DFT results

crystal  symmetry  method  remark  enthalpy of formation [eV/atom]
HO6PTeZn  P21  vdW-DF-cx  -  -1.57
CaScSn6  P4/mmm  vdW-DF-C09  doubtful: it includes the strain energy of another functional's geometry  -0.44
SbSnZr  P4/nmm  r²SCAN  -  -0.55
HgRb2Se4Si  I-42m  r²SCAN  -  -0.91
BrLiSeSr  R-3m  r2SCAN+rVV10  -  -2.00
Br2FeO2Tl  Pmm2  r2SCAN+U+rVV10  -  -0.94
full-Heusler AuBiSr2  -  HSE06  -  -0.91
Hg5S5TeZn  Cm  PET-OMat-S (machine-learned potential)  -  -0.16
Cu2In2O5  P21212  r2SCAN+U  -  -1.42
Cu5Ge  R32  r2SCAN+rVV10  -  0.00
AsFSe5  P1  BEEF-vdW  doubtful: it relaxed to a cell whose proportions differ from the given one's by over 8%  -0.39
La4PSb2Se  P2/m  r2SCAN+rVV10  -  -1.79
Al2TaV  I4/mmm  r²SCAN  -  -0.27
Sc2BiAs  R-3m  optB88-vdW  -  -1.10
MoB4 (molybdenum tetraboride)  Immm  r2SCAN+rVV10  -  -0.18
Y2ScRh3  P4/mmm  r²SCAN  -  -0.92